DFT results

crystal; symmetry; functional; result
Cd2SeTe; P-4m2; Stillinger-Weber (force field); "volume of the unit cell 122.9 Å³; number of formula units Z 1; volume per atom 30.73 Å³"
Bi4S4I3Cl; P3m1; HSE06+D3(BJ); volume of the unit cell (12 atoms) 362.2 Å³
Sc2S3; Fddd; HSE06 hybrid DFT; "volume of the unit cell 1706 Å³; number of formula units Z 16"
schafarzikite (FeSb2O4); -; revPBE; volume of the unit cell (28 atoms) 470.7 Å³
double perovskite Cs2NaInCl6; -; r2SCAN meta-GGA; "volume of the unit cell 1183 Å³; number of formula units Z 4"
RbAgS; P4/nmm; PBEsol+D3(BJ); volume of the unit cell (Z = 2) 137.4 Å³
Ag2AlGaSe4; I-4; r2SCAN meta-GGA; "volume of the unit cell 396.7 Å³; number of atoms in the cell 16"
Ti2B2C; P63/mmc; r2SCAN meta-GGA; "volume of the unit cell 91.90 Å³; number of formula units Z 2"
MgAg2Cd; Fm-3m; DFT (PBEsol); "volume of the unit cell 285.7 Å³; number of formula units Z 4"
La2Au5Sn3; C2/c; r2SCAN meta-GGA; "volume of the unit cell (Z = 4) 954.8 Å³; volume per atom 23.87 Å³"
Ca3PtGe3; C2/m; r2SCAN meta-GGA; volume of the unit cell (28 atoms) 629.4 Å³
ScAl4BN6; P3m1; SevenNet-l3i5 (machine-learned potential); volume of the unit cell (12 atoms) 126.9 Å³
InPS2; R-3m; AM05; volume of the unit cell (hexagonal axes, Z = 3) 267.3 Å³
W2RuAl; I4/mmm; DFT (PBEsol); "volume of the unit cell 117.6 Å³; number of formula units Z 2"
NaAg3ZrSe4; P-43m; r²SCAN+rVV10; volume of the unit cell (Z = 1) 245.7 Å³
Al3Ga3As4Sb2; Cm; r2SCAN meta-GGA; volume of the unit cell (Z = 2) 595.3 Å³
Sn5SiO4(PO4)2; P21; r²SCAN+rVV10; "volume of the unit cell 599.2 Å³; number of formula units Z 2; volume per atom 14.98 Å³"
CdHg2Zn2S5; R3m; HSE06 hybrid DFT; volume of the unit cell (hexagonal axes, 30 atoms) 702.0 Å³
Cd3Zn3S5Te; P3m1; SevenNet-0 (machine-learned potential); "volume of the unit cell 293.0 Å³; number of formula units Z 1"
NaVO2; R-3m; r2SCAN meta-GGA; volume of the unit cell (hexagonal axes, Z = 3) 123.7 Å³
YCo3ZnB; P6/mmm; r2SCAN meta-GGA; volume of the unit cell (Z = 2) 152.4 Å³
HfPdGe; P-6m2; WC; "volume of the unit cell 49.83 Å³; number of formula units Z 1"
SO2; P42/mbc; r²SCAN+D3(BJ); volume of the unit cell (Z = 8) 327.7 Å³
Ta2ZnC; R3m; r2SCAN meta-GGA; "volume of the unit cell (hexagonal axes) 170.9 Å³; number of atoms in the cell 12"